the cubic Nb3Au(100)/cubic Au(100) interface, coincidence cell 4 was studied in r2SCAN+rVV10, where its W_sep equals 3.80 J m-2, its minimum interfacial distance equals 2.66 Å and its Φ(Nb3Au) − Φ(Au) equals -1.19 eV.